compound & symmetry & method & avg. Bader vol. (Ba) [Å^3] & avg. Bader vol. (Mg) [Å^3] & avg. Bader vol. (Zn) [Å^3] \\
\hline
ZnMg11Ba & C2/m & r2SCAN & 30.9 & 18.6 & 54.7 \\